{"compound": "orthorhombic Cl3CsPb", "space_group": "Pnma", "method": "r2SCAN+rVV10", "minimum lead–chlorine bond distance d_min [Å]": 2.85, "minimum cesium–chlorine bond distance d_min [Å]": 3.48}
{"compound": "AuBa2IrZn6", "space_group": "Fm-3m", "method": "r²SCAN", "minimum iridium–zinc bond distance d_min [Å]": 2.41, "minimum gold–zinc bond distance d_min [Å]": 2.49, "minimum barium–zinc bond distance d_min [Å]": 3.47}